Calculated properties

Crystal & Space group & Functional & Result & measured \\
\hline
pyrite-type SiP2 & Pa-3 & vdW-DF3-opt2 & calculated band gap 0.00 eV & SiP2 (phase not stated): band gap 2.0 eV \\
RbMnCrF6 & P312 & r2SCAN+U & energy above hull 8 meV/atom; density 3.31 g/cm³ & RbMnCrF6 (cubic, Fd-3m): density 3.768 g/cm³ (X-ray density) \\